Simulation summary

[MACE-MPA-0 (machine-learned potential)] AlFeO₃ (No. 161) (remark: not the ground state): volume of the unit cell (hexagonal axes) = 289.7 Å³, number of formula units Z = 6, volume per atom = 9.656 Å³
[PBEsol] Ca2Mg4AsBi3 (P3m1): volume of the unit cell (10 atoms) = 277.7 Å³, volume per atom = 27.77 Å³
[MACE-MPA-0 (machine-learned potential)] ordered In₀.₅Al₀.₅N (No. 122): volume of the unit cell = 206.4 Å³, number of atoms in the cell = 16, volume per atom = 12.90 Å³
[HSE03+SOC] La₂CCl (No. 166): volume of the unit cell (hexagonal axes) = 283.0 Å³, number of atoms in the cell = 12
[r2SCAN+rVV10] Sr₂N (No. 166): volume of the unit cell (hexagonal axes) = 265.1 Å³, number of atoms in the cell = 9
[r2SCAN] Cs₃AuO (No. 221): volume of the unit cell = 196.5 Å³, number of atoms in the cell = 5, volume per atom = 39.30 Å³
[r2SCAN+D4] MoPoO₄(SeO₃) (No. 156): volume of the unit cell = 148.4 Å³, number of atoms in the cell = 10
[r2SCAN+rVV10] SrGeH6 (R-3m): volume of the unit cell (hexagonal axes) = 242.9 Å³, number of formula units Z = 3, volume per atom = 10.12 Å³
[r2SCAN] MgGa2Se4 (P-42m): volume of the unit cell = 177.5 Å³, number of atoms in the cell = 7, volume per atom = 25.35 Å³
[HSE06] Cs₂₄Cr₇WO₂₈ (No. 1): volume of the unit cell (Z = 1) = 1483 Å³
[optB88-vdW] W2Ti2SeSTe6 (Pm): volume of the unit cell (12 atoms) = 316.5 Å³
[r2SCAN] spinel Cu₂GeO₄: volume of the unit cell = 302.7 Å³, number of atoms in the cell = 28, volume per atom = 10.81 Å³
[r2SCAN] ScBi₂AlO₆ (No. 187): volume of the unit cell = 137.4 Å³, number of atoms in the cell = 10
[PBE+D3] BiO(IO₃) (No. 29): volume of the unit cell = 359.3 Å³, number of formula units Z = 4
[r2SCAN] Hf₂ZrSnSe₈ (No. 121): volume of the unit cell (24 atoms) = 581.6 Å³
[r2SCAN] CsHgTe (No. 12): volume of the unit cell = 594.1 Å³, number of atoms in the cell = 12
[r2SCAN] Ca₂TaO₃ (No. 12): volume of the unit cell = 146.8 Å³, number of atoms in the cell = 12
[PBEsol] Ti₃NbN₄ (No. 221): volume of the unit cell (Z = 1) = 77.11 Å³
[r2SCAN] Pr₂SiO₄(CN₂) (No. 2): volume of the unit cell (Z = 2) = 272.0 Å³
[r2SCAN] PbZrO3 (Amm2): volume of the unit cell (Z = 2) = 146.8 Å³
[PBEsol] TiTa₂W₃ (No. 123): volume of the unit cell = 97.22 Å³, number of atoms in the cell = 6
[r2SCAN] AgIrF₆ (No. 12): volume of the unit cell (16 atoms) = 240.5 Å³, volume per atom = 15.03 Å³
[r2SCAN+rVV10] BeSbF₅ (No. 85): volume of the unit cell (14 atoms) = 201.0 Å³
[EAM (force field)] Mo₃Co₃Pt₂ (No. 25): volume of the unit cell = 115.3 Å³, number of atoms in the cell = 8, volume per atom = 14.41 Å³
[N12] KRb₂Cu₃P₂ (No. 166): volume of the unit cell (hexagonal axes, 24 atoms) = 588.1 Å³
[MACE-MPA-0 (machine-learned potential)] In₆C₃TeS₂ (No. 8): volume of the unit cell (Z = 2) = 552.7 Å³
[r2SCAN] EuCo2Al9 (P6/mmm): volume of the unit cell (12 atoms) = 205.4 Å³, volume per atom = 17.12 Å³
[PET-OMAD-S (machine-learned potential)] M'-YTaO4 (P2/c): volume of the unit cell (Z = 2) = 145.2 Å³, volume per atom = 12.10 Å³
[r2SCAN+rVV10] Ca₄GeTe₅ (No. 166): volume of the unit cell (hexagonal axes, 30 atoms) = 928.2 Å³
[r2SCAN+rVV10] Sc₃Ir₂Cu (No. 65): volume of the unit cell = 198.3 Å³, number of formula units Z = 2
[PET-OMat-S (machine-learned potential)] ordered In₀.₇₅Ga₀.₂₅P (No. 215): volume of the unit cell = 199.7 Å³, number of atoms in the cell = 8
[PBE] CsCl-type TiRu: volume of the unit cell = 29.24 Å³, number of formula units Z = 1